First-principles data

According to DFT-HSE06, the (001) Ti$_5$Mo surface [P$\bar{1}$] (19.8 Å slab) has a density of states within about 0.2 eV of the Fermi level of 0.805 states/eV per atom.
At the vdW-DF2 level, Ca$_2$MgNi$_4$Al$_3$ [P$\bar{4}$m2] (+1.6% strain applied along the [001] axis) (remark: doubtful) shows a density of states within about 0.2 eV of the Fermi level of 0.603 states/eV per atom.
At the WC level, WNi$_2$ [P6/mmm] shows a density of states within about 0.2 eV of the Fermi level of 0.799 states/eV per atom and a mean Fermi velocity of 4.137 10⁵ m/s.
At the WC level, Mo2Ga2C [P63/mmc] shows a density of states within about 0.2 eV of the Fermi level of 0.419 states/eV per atom.
At the DFT-HSE06 level, the (10-10) surface of YbZnPb [P63mc] (12.2 Å film) (remark: doubtful) shows a density of states within about 0.2 eV of the Fermi level of 0.370 states/eV per atom.
At the DFT-r2SCAN level, PtAuO2 [P2/m] shows a density of states within about 0.2 eV of the Fermi level of 0.346 states/eV per atom.
At the DFT-PBEsol level, Hf4Mo3 [C2/m] shows a density of states within about 0.2 eV of the Fermi level of 1.121 states/eV per atom.
According to r2SCAN+D3(BJ), Sc$_3$S$_4$ [I4/mmm] (-1.6% biaxial strain parallel to (100)) has a density of states within about 0.2 eV of the Fermi level of 0.257 states/eV per atom, an energy relative to the unstrained cell of 7.651 meV/atom and a mean in-plane stress, positive in tension of -4.161 GPa.
At the DFT-r2SCAN level, Ca$_2$HfZrP$_4$ [P2/m] (keeping the Sr$_2$HfZrP$_4$ lattice) shows a density of states within about 0.2 eV of the Fermi level of 0.089 states/eV per atom.
At the PBEsol+SOC level, TiBrI$_2$ [Ama2] (remark: doubtful: the k-mesh, or the interpolation on it, may be too coarse) shows a density of states within about 0.2 eV of the Fermi level of 1.165 states/eV per atom and a largest spin moment on one atom of 0.446 μB.
According to LAK, BaPd$_2$As$_2$ [C2/m] (P = 3 GPa) (remark: doubtful) has a density of states within about 0.2 eV of the Fermi level of 0.401 states/eV per atom.
According to r2SCAN-L, Rh$_5$Ni [P4/mmm] has a density of states within about 0.2 eV of the Fermi level of 1.499 states/eV per atom.
According to DFT-r2SCAN, SnPb$_3$C$_2$Ge$_2$ [Pmm2] (+1.6% biaxial strain parallel to (001), zero out-of-plane strain) has a density of states within about 0.2 eV of the Fermi level of 0.267 states/eV per atom, an energy relative to the unstrained cell of 5.342 meV/atom and a mean in-plane stress, positive in tension of 2.112 GPa.
According to DFT (LDA), the (100) LaGaAl$_3$ surface [I4mm] (4.3 Å slab) (remark: doubtful) has a density of states within about 0.2 eV of the Fermi level of 0.705 states/eV per atom.
At the DFT-PBEsol level, MnFe$_6$Ni [Pmm2] shows a density of states within about 0.2 eV of the Fermi level of 1.300 states/eV per atom, a spin polarisation near the Fermi level of 3.85 % and a largest spin moment on one atom of 2.434 μB.
According to r2SCAN-L, La$_2$Y$_2$Sn$_2$O [I4/mmm] has a density of states within about 0.2 eV of the Fermi level of 1.084 states/eV per atom.
At the DFT-HSE06 level, Au5Zn4Si [P4/mmm] shows a density of states within about 0.2 eV of the Fermi level of 0.211 states/eV per atom.
At the TPSS level, MgCd3O4 [Pmmm] (+1.5% biaxial strain in the (001) plane) shows a density of states within about 0.2 eV of the Fermi level of 0.089 states/eV per atom.
According to DFT-HSE06, W$_2$RuNi [Pmm2] (+2% strain applied along the [001] axis) (remark: doubtful: the average over energy may be far from the value at the Fermi level itself, and can even change the other way) has a density of states within about 0.2 eV of the Fermi level of 0.657 states/eV per atom.
At the DFT-HSE06 level, Sc$_2$PdSi$_2$ [C2/m] (uniaxially strained by +2.4% along [001], zero transverse strain) (remark: doubtful: the average over energy may be far from the value at the Fermi level itself, and can even change the other way) shows a density of states within about 0.2 eV of the Fermi level of 0.559 states/eV per atom.
According to DFT-r2SCAN, Co$_4$LiIn$_3$ [P4/mmm] has a density of states within about 0.2 eV of the Fermi level of 0.526 states/eV per atom, a spin polarisation near the Fermi level of -33.85 %, a shear modulus (Hill average) of 52.62 GPa, a Young's modulus (Hill average) of 135.8 GPa, an elastic constant C11 of 142.3 GPa and an elastic constant C12 of 92.42 GPa.
At the r2SCAN+SOC level, the (110) MgScPtAu surface [F$\bar{4}$3m] (11.5 Å slab) shows a density of states within about 0.2 eV of the Fermi level of 0.522 states/eV per atom.
At the DFT-PBEsol level, CrMn$_3$Ni$_2$ [Amm2] (P = 12 GPa) shows a density of states within about 0.2 eV of the Fermi level of 1.262 states/eV per atom.
At the DFT-PBEsol level, CaWF$_6$ [Fm$\bar{3}$m] (remark: doubtful: the average over energy may be far from the value at the Fermi level itself, and can even change the other way) shows a density of states within about 0.2 eV of the Fermi level of 1.808 states/eV per atom.
At the rSCAN level, HfV$_3$N$_4$ [Pmm2] shows a density of states within about 0.2 eV of the Fermi level of 0.515 states/eV per atom.
According to TM, the (0001) Ti$_2$W$_3$ surface [R$\bar{3}$m] (9.1 Å slab) has a density of states within about 0.2 eV of the Fermi level of 1.306 states/eV per atom.
At the DFT-r2SCAN level, W$_2$CSi [Pmm2] shows a density of states within about 0.2 eV of the Fermi level of 0.464 states/eV per atom, a mean Fermi velocity of 3.478 10⁵ m/s, a Drude plasma energy (mean over directions) of 3.768 eV and a resistivity times mean free path, ρλ (mean over directions) of 14.84 10⁻¹⁶ Ω m².
At the DFT-PBEsol level, TiVN2 [R-3m] (-0.75% biaxial strain in the (0001) plane) shows a density of states within about 0.2 eV of the Fermi level of 0.568 states/eV per atom, an energy relative to the unstrained cell of 1.885 meV/atom and a mean in-plane stress, positive in tension of -4.264 GPa.
According to rSCAN, PdPtH$_6$ [R$\bar{3}$] has a density of states within about 0.2 eV of the Fermi level of 0.125 states/eV per atom.
According to PBEsol+SOC, SrLaFe [Cmcm] has a density of states within about 0.2 eV of the Fermi level of 1.190 states/eV per atom, a largest spin moment on one atom of 1.125 μB and a largest orbital moment on one atom, in size of 0.042 μB.
According to DFT-r2SCAN, NbAuMg [P6$_3$/mmc] has a density of states within about 0.2 eV of the Fermi level of 0.766 states/eV per atom, a shear modulus (Hill average) of 30.96 GPa, a Young's modulus (Hill average) of 85.96 GPa, an elastic constant C11 of 176.1 GPa, an elastic constant C12 of 115.1 GPa and an elastic constant C13 of 81.10 GPa.
At the DFT-PBEsol level, Rh$_2$Pd$_2$SbAs [P4mm] shows a density of states within about 0.2 eV of the Fermi level of 0.156 states/eV per atom.